crystal & space group & method & result & measured \\
\hline
Ba2PbB6O12 & R-3c, rhombohedral & DFT-r2SCAN & crystallographic density Dx 4.36 g/cm^3; energy relative to competing phases 6 meV/atom; energy of cohesion 6.40 eV/atom & - \\
V3TeBr4Cl3 & P1 & r2SCAN+U+rVV10 & crystallographic density Dx 4.12 g/cm^3; energy relative to competing phases 138 meV/atom & - \\
CsNiPd4As3 & Cmcm, orthorhombic & DFT-r2SCAN & crystallographic density Dx 8.29 g/cm^3; energy relative to competing phases 47 meV/atom; energy of cohesion 3.78 eV/atom; DOS at EF 0.53 per eV per atom & - \\
BeAlB & F-43m, cubic & DFT-r2SCAN & crystallographic density Dx 2.56 g/cm^3; energy of cohesion 4.61 eV/atom; DOS at EF 0.01 per eV per atom & - \\
NaSrAs & P-62m, hexagonal & r2SCAN+rVV10 & crystallographic density Dx 3.85 g/cm^3; energy relative to competing phases -86 meV/atom; energy of cohesion 3.12 eV/atom & - \\
Na3Cu3Mn2O10 & Cm, monoclinic & r2SCAN+U & crystallographic density Dx 4.36 g/cm^3 & - \\
W3B & Pnma, orthorhombic & DFT-PBE & crystallographic density Dx 17.30 g/cm^3; energy relative to competing phases 80 meV/atom; energy of cohesion 7.98 eV/atom; DOS at EF 0.51 per eV per atom & - \\
Mn2Th3N6 & I4/mmm, tetragonal & DFT-r2SCAN & crystallographic density Dx 10.21 g/cm^3; energy of cohesion 6.30 eV/atom; DOS at EF 0.026 per eV per atom & - \\
ReNBr3 & P-1 & r2SCAN+rVV10 & crystallographic density Dx 5.48 g/cm^3; energy relative to competing phases 43 meV/atom; energy of cohesion 3.77 eV/atom & - \\
CrTi3N4 & Pm-3m & DFT-PBE & crystallographic density Dx 5.56 g/cm^3; energy relative to competing phases 21 meV/atom; energy of cohesion 6.53 eV/atom; DOS at EF 0.40 per eV per atom & - \\
GdLuSeS & R3m & DFT-r2SCAN & crystallographic density Dx 8.37 g/cm^3; energy relative to competing phases -2 meV/atom; energy of cohesion 5.51 eV/atom; DOS at EF 0.33 per eV per atom & - \\
Mn2NBr & R-3m & DFT-r2SCAN & crystallographic density Dx 5.63 g/cm^3; energy of cohesion 3.76 eV/atom & - \\
Au2BeSn & P4/mmm, tetragonal & DFT-r2SCAN & crystallographic density Dx 12.34 g/cm^3; energy relative to competing phases 157 meV/atom; energy of cohesion 3.45 eV/atom; DOS at EF 0.31 per eV per atom & - \\
Ag3F4 & P21/c & DFT-r2SCAN & crystallographic density Dx 6.41 g/cm^3; energy relative to competing phases 7 meV/atom; energy of cohesion 2.97 eV/atom & - \\
Mn2VO4 & C2/c, monoclinic & DFT-r2SCAN & crystallographic density Dx 4.85 g/cm^3; energy relative to competing phases 5 meV/atom; energy of cohesion 5.49 eV/atom & - \\
perovskite-type CdVO3 & - & r2SCAN+U & crystallographic density Dx 6.58 g/cm^3; energy relative to competing phases 45 meV/atom & - \\
CdSeO3 & Pnma & DFT-PBE & crystallographic density Dx 5.56 g/cm^3; energy relative to competing phases 13 meV/atom; energy of cohesion 3.53 eV/atom & - \\
NaRhTl2 & Cmcm, orthorhombic & DFT-r2SCAN & crystallographic density Dx 9.72 g/cm^3; energy of cohesion 2.74 eV/atom; DOS at EF 0.42 per eV per atom & - \\
Ni7Be3Zn2 & P4/mmm & DFT-r2SCAN & crystallographic density Dx 7.94 g/cm^3; energy relative to competing phases 26 meV/atom; energy of cohesion 4.20 eV/atom; DOS at EF 0.45 per eV per atom & - \\
Nb4CN2 & I4/mmm, tetragonal & DFT-PBEsol & crystallographic density Dx 8.195 g/cm^3; avg. NN distance rNN 2.138 Å; unit cell dimension a 4.388 Å; unit cell dimension c 8.663 Å; average distance from the Nb site to the atoms in its nearest-neighbour shell 2.178 Å & - \\
Na4Ni3Ir5B8 & P2, monoclinic & DFT-r2SCAN & crystallographic density Dx 8.17 g/cm^3; energy relative to competing phases 38 meV/atom; energy of cohesion 5.46 eV/atom; DOS at EF 0.20 per eV per atom & - \\
WOF4 & P-1 & r2SCAN+D4 & crystallographic density Dx 5.30 g/cm^3; energy relative to competing phases 40 meV/atom & WOF4 (phase not stated): density 5.07 g/cm³ \\
LuNbCS & R3m, rhombohedral & DFT-PBE & crystallographic density Dx 8.63 g/cm^3; energy relative to competing phases 113 meV/atom; energy of cohesion 6.60 eV/atom; DOS at EF 0.06 per eV per atom & - \\
La2MnCo3 & R-3m, rhombohedral & DFT-PBE & crystallographic density Dx 8.43 g/cm^3; energy relative to competing phases 77 meV/atom; energy of cohesion 4.57 eV/atom; DOS at EF 1.05 per eV per atom & - \\
LiTaWO6 & R3, rhombohedral & r2SCAN+rVV10 & crystallographic density Dx 7.58 g/cm^3; energy relative to competing phases 21 meV/atom; energy of cohesion 6.63 eV/atom & - \\
TmPd2Pb & Fm-3m, cubic & DFT-r2SCAN & crystallographic density Dx 12.54 g/cm^3; energy relative to competing phases 17 meV/atom; DOS at EF 0.43 per eV per atom & - \\
TeClF5 & P-1 & r2SCAN+rVV10 & crystallographic density Dx 3.65 g/cm^3; energy relative to competing phases 9 meV/atom; energy of cohesion 3.13 eV/atom & - \\
IrB & Cmcm, orthorhombic & DFT-r2SCAN & crystallographic density Dx 14.66 g/cm^3; energy of cohesion 6.92 eV/atom; DOS at EF 0.11 per eV per atom & - \\
KB3H3 & Fm-3m, cubic & DFT-PBE & crystallographic density Dx 1.40 g/cm^3; energy relative to competing phases 46 meV/atom; energy of cohesion 4.08 eV/atom & - \\
Na4ScO2F3 & C2/m & DFT-r2SCAN & crystallographic density Dx 3.15 g/cm^3; energy relative to competing phases 71 meV/atom; energy of cohesion 4.61 eV/atom & - \\
Be4WO7 & F-43m, cubic & DFT-r2SCAN & crystallographic density Dx 5.04 g/cm^3; energy relative to competing phases 36 meV/atom; energy of cohesion 6.31 eV/atom & - \\
CoZn & Fd-3m & DFT-r2SCAN & crystallographic density Dx 8.48 g/cm^3; energy of cohesion 3.06 eV/atom; DOS at EF 0.443 per eV per atom & - \\